We ran r2SCAN with independent particles and HSE06's gap on monoclinic K₄Pr₂Se₂S₅ (space group P2) (gap: HSE06, wavelength: 589, thickness: 500) and found that its spread of the onset of absorption between polarisations is 0.72 eV, its absorption coefficient at 589 nm is 3.97 per μm, its limiting solar efficiency of a film 500 nm thick is 19.2 % and its electronic permittivity by independent particles is 4.76.

When triclinic Cs₆Cd₆Te₁₁ (space group P1) (gap: HSE06, wavelength: 589, thickness: 500) is calculated with r2SCAN+rVV10 with independent particles and HSE06's gap, the spread of the onset of absorption between polarisations is 1.41 eV, the absorption coefficient at 589 nm is 1.94 per μm and the limiting solar efficiency of a film 500 nm thick is 22.0 %.